Calculated properties

Within LDA, ordered MoOI0.5Br1.5 in P1 (remark: doubtful: this method may have relaxed the cell to another structure than the given one) is found to have a total magnetic moment per atom of 0.00 Bohr magnetons per atom.

C10H14B2Cl4N2O4Pd in P-1 was studied in r²SCAN+rVV10, where its B quadrupolar coupling constant C_Q (absolute value) equals 2.91 MHz and its highest zero-field quadrupole resonance frequency of the B nuclei equals 1.46 MHz.

amorphous Sn45In35Zr14Ge6 oxide was studied in r²SCAN+rVV10 (remark: a learned potential made the glass), where its electronic dielectric constant equals 4.30 and its static dielectric constant (electronic + ionic) equals 16.4.

Within optB88-vdW, neutral H in an interstitial position in ordered V3W0.5Mo0.5 in Amm2 (32-atom cell, from the pure elements) (remark: doubtful: it includes the strain energy of another functional's geometry) is found to have a ΔE_f of -0.12 eV.